DFT results

We ran PBEsol on HgCs2Po2 (space group P-1) and found that its V/N is 51.4 A^3/atom.
We ran r2SCAN on a (110)-oriented surface of Ta2K3AsS11 (space group Cc) (terminated by 2 S, with K beneath, from the bulk band edges) and found that its VBM depth below vacuum is 5.85 eV.
We ran r2SCAN on ZnNi3B (space group Pmma) and found that its unscreened plasma energy of the conduction electrons is 4.30 eV, its minimum unscreened plasma energy over polarizations is 3.46 eV, its lowest plasmon frequency is 14.68 eV, its quasi-static Q_LSPR (−ε1/ε2) at 633 nm is 0.20, its solar absorptance αs (opaque) is 39 % and its fraction of daylight transmitted by a 10-nm-thick film is 25 %.
We ran MACE-MPA-0 (machine-learned potential) on WMoRuCu (space group Pmm2) and found that its wavenumber of the lowest-lying optical phonon at the Brillouin zone centre (negative if imaginary) is 57.53 1/cm.